hexagonal Sm-Cu-Sn compound SmCuSn (P6$_{3}$/mmc, no. 194) was studied in DFT-r2SCAN, where its absorption of a small sphere in water (400 to 700 nm) equals 19 μm²/μm³ and its absorption of a small sphere in water (700 to 1350 nm) equals 4.8 μm²/μm³. Au14InGe (Amm2) was studied in DFT-r2SCAN, where its resistivity times mean free path along worst axis equals 16.0 ×10⁻¹⁶ Ω m².